1. rock-salt AlN: MS2 volume of the unit cell 66.16 Å³, number of formula units Z 4
2. AgCd2GaTe2S2 in Fmm2: r²SCAN+rVV10 volume of the unit cell (Z = 4) 877.8 Å³
3. VSnNbS6 in Cm, No. 8: rev-vdW-DF2 volume of the unit cell (18 atoms) 367.1 Å³
4. Mg2CdZn2Se5 in Imm2: r2SCAN meta-GGA volume of the unit cell (20 atoms) 505.6 Å³, volume per atom 25.28 Å³
5. AgAu3Bi2 in R-3m, No. 166: r²SCAN+rVV10 volume of the unit cell (hexagonal axes) 381.6 Å³, number of formula units Z 3, volume per atom 21.20 Å³
6. FeMo7 in Im-3m: DFT (PBEsol) volume of the unit cell 237.4 Å³, number of formula units Z 2
7. beta-In2Se3 in R-3m, No. 166: PBE+D3(BJ) volume of the unit cell (hexagonal axes) 374.3 Å³, number of formula units Z 3
8. Cu2CdSnSSe3 in Cm: DFT (PBEsol) volume of the unit cell (Z = 2) 371.3 Å³, volume per atom 23.21 Å³
9. ZnCdSn3O8 in Cm, No. 8: r2SCAN meta-GGA volume of the unit cell (26 atoms) 338.7 Å³, volume per atom 13.03 Å³
10. CsAlSe3 in Cc, No. 9: AM05 volume of the unit cell 682.1 Å³, number of formula units Z 4, volume per atom 34.11 Å³
11. AgInTe2O8 in C2/m, No. 12: DFT (PBEsol) volume of the unit cell (24 atoms) 385.6 Å³
12. CaGa2O4 in P2_1, No. 4: SevenNet-0+D3(BJ) (machine-learned potential) volume of the unit cell (28 atoms) 381.2 Å³, volume per atom 13.61 Å³